Simulation summary

formula & space group & theory & result \\
\hline
cubic Tl₂MgMnF₆ & Fm3̄m & r2SCAN+U & E_hull 0.0 meV atom⁻¹; density ρ 6.95 g/cm³; formation energy E_f calculated with spin–orbit coupling (SOC) -2.795 eV/atom \\
triclinic Mg₂Zr₅O₁₂ & P1̄ & r2SCAN meta-GGA & E_hull 44 meV atom⁻¹; cohesive energy Ec 7.01 eV/atom; density ρ 5.20 g/cm³ \\